VPt2Al (Fm-3m) was studied in DFT-PBEsol, where its frequency of the lowest Γ-point optical mode (negative values denote imaginary frequencies) equals 44.82 cm⁻¹, its index of refraction n for 589 nm light equals 2.181 and its Im(ñ) at 193 nm equals 2.138.